Calculated properties

W-Ni-Zn compound WNi14Zn (space group P4/mmm, tetragonal)
functional: r2SCAN
calculated band gap with spin-orbit coupling: 0.00 eV

Ca-Pt-In-Sn compound CaPt2InSn (space group P4/nmm, tetragonal)
functional: r2SCAN
calculated band gap with spin-orbit coupling: 0.00 eV

Cu-Sn compound Cu2Sn (space group P4/nmm, tetragonal)
functional: r2SCAN
calculated band gap with spin-orbit coupling: 0.00 eV

Mo5Y36SeO72 (space group P-1, triclinic)
functional: HSE06
calculated band gap with spin-orbit coupling: 3.62 eV